tetragonal Li3SbSe4 (I-42m) by GGA-PBEsol -> unit cell volume 395.5 Å³, number of formula units Z 2
cubic ZnF2 (Fd-3m) by r²SCAN -> cell volume 667.2 Å³, number of formula units Z 8
TaW3S2Se6 (P-6m2) by GFN1-xTB (tight binding) -> conventional cell volume (Z = 1) 219.4 Å³
Cs2NaAlBr6 (Fm-3m) by PET-OMat-S (machine-learned potential) -> unit cell volume (Z = 4) 1360 Å³
SeO2 (P42/mbc) by rev-vdW-DF2 -> volume of the conventional unit cell 353.1 Å³, number of atoms in the cell 24, volume per atom 14.71 Å³
rhombohedral MgAl2O3(TeO3) (R-3) by r²SCAN+rVV10 -> volume of the unit cell (hexagonal axes) 681.0 Å³, number of atoms in the cell 60
Si2GeP4 (Imma) by HSE -> unit cell volume 491.8 Å³, number of formula units Z 4
rhombohedral Sr24TaNb15O64 (R3m) by r²SCAN -> cell volume (hexagonal axes) 4892 Å³, number of formula units Z 3, volume per atom 15.68 Å³
rhombohedral Sc4Pt3In (R-3m) by OFR2 -> unit cell volume (hexagonal axes, 24 atoms) 443.7 Å³
tetragonal CaSnS2 (P4/mmm) by DFT-LDA (remark: doubtful: the k-mesh, or the interpolation on it, may be too coarse) -> volume of the conventional unit cell (4 atoms) 90.82 Å³
auerbakhite (Tl2MnAs2S5) by r²SCAN -> unit-cell volume 2007 Å³, number of formula units Z 8, volume per atom 25.09 Å³
Zn4SnSiO8 (I-4) by rigid-ion Morse (force field) -> unit cell volume (28 atoms) 346.5 Å³
tetragonal TiIr2Cu (I4/mmm) by GGA-PBEsol -> cell volume 109.1 Å³, number of atoms in the cell 8
Ba2SrCa (P4mm) by DFT-LDA -> conventional cell volume 192.0 Å³, number of formula units Z 1
defect chalcopyrite CdGa2Te4 (I-4) by GGA-PBEsol -> cell volume V 439.3 Å³, number of formula units Z 2
rhombohedral LaMg3P3 (R-3) by r²SCAN -> unit-cell volume (hexagonal axes) 1005 Å³, number of formula units Z 6